Compound  Space group  Method  T_c (iso. Eliashberg, r2SCAN, incl. any SOC correction) [K]
CuBe4  P21/m  isotropic Eliashberg theory in r2SCAN  1.4